Calculated properties

| Crystal | Space group | Method | Result |
|---|---|---|---|
| Pb8S3Se4Te | R3m | PET-MAD-S 1.6 (machine-learned potential) | volume of the conventional unit cell (hexagonal axes) 1398 Å³; number of atoms in the cell 48 |
| Ag4Cu | Cmcm | EAM (force field) | volume of the conventional unit cell 321.9 Å³; number of atoms in the cell 20 |
| TaRuSb | F-43m | DFT-PBEsol | volume of the conventional unit cell 229.6 Å³; number of formula units Z 4 |
| cesium protactinium oxide (CsPaO3) | Pm-3m | r²SCAN+rVV10 | volume of the conventional unit cell 86.10 Å³; number of formula units Z 1 |
| GaAlIn3BP6 | Cm | DFT-PBEsol | volume of the conventional unit cell (Z = 2) 502.2 Å³ |
| ErCoZn intermetallic | Imma | PET-OMat-S (machine-learned potential) | volume of the conventional unit cell 198.1 Å³; number of atoms in the cell 12; volume per atom 16.51 Å³ |
| KCsH2F4 | I422 | DFT-PBEsol | volume of the conventional unit cell 257.1 Å³; number of formula units Z 2 |
| BaPt intermetallic | P6_3/mmc | r²SCAN+rVV10 | volume of the conventional unit cell (Z = 2) 119.6 Å³; volume per atom 29.90 Å³ |
| PuGa | Pm-3m | DFT-PBEsol | volume of the conventional unit cell 42.26 Å³; number of atoms in the cell 2 |
| cadmium monoxide | Fm-3m | r²SCAN+D3(BJ) | volume of the conventional unit cell 104.2 Å³; number of atoms in the cell 8 |
| P2Te2O7 | C2/m | DFT (LDA) | volume of the conventional unit cell (22 atoms) 304.4 Å³; volume per atom 13.84 Å³ |
| TiZr6Bi intermetallic | P-3 | r²SCAN+D3(BJ)-ATM | volume of the conventional unit cell (24 atoms) 535.2 Å³ |
| disodium peroxide | Cmce | PET-OMat-S (machine-learned potential) | volume of the conventional unit cell 216.0 Å³; number of atoms in the cell 16 |
| CaCu3Mn2Ru2O12 | C2/m | DFT (r2SCAN) | volume of the conventional unit cell 392.0 Å³; number of atoms in the cell 40 |
| magnesium aluminum nitride (Mg6Al2N) | Fm-3m | PET-OMat-S (machine-learned potential) | volume of the conventional unit cell (36 atoms) 658.5 Å³; volume per atom 18.29 Å³ |
| GaSbTe3 | Cc | PET-OMAD-S (machine-learned potential) | volume of the conventional unit cell 646.4 Å³; number of formula units Z 4; volume per atom 32.32 Å³ |
| La4Sb2AsTe | P2/m | r²SCAN+rVV10 | volume of the conventional unit cell (Z = 1) 264.9 Å³ |
| In5LiS4Se4 | P-42m | DFT-PBEsol | volume of the conventional unit cell (Z = 1) 362.5 Å³ |
| ordered Hf0.5Zr0.5O2 | Pc | DFT (r2SCAN) | volume of the conventional unit cell (12 atoms) 134.3 Å³; volume per atom 11.19 Å³ |
| BT4 | Pmmn | DFT (r2SCAN) | volume of the conventional unit cell (Z = 2) 348.6 Å³ |
| magnesium zinc manganese oxide (Mg14ZnMnO16) | Pmmm | r²SCAN+U | volume of the conventional unit cell 302.4 Å³; number of formula units Z 1 |
| ordered Zr0.5Ti0.5B2 | Pbam | DFT (r2SCAN) | volume of the conventional unit cell (24 atoms) 234.0 Å³; volume per atom 9.750 Å³ |
| MgNi2In intermetallic | P4/mmm | TPSS | volume of the conventional unit cell 57.80 Å³; number of atoms in the cell 4 |
| Zn2Ba2ClF7 | P2_1/m | DFT (r2SCAN) | volume of the conventional unit cell (Z = 2) 379.4 Å³ |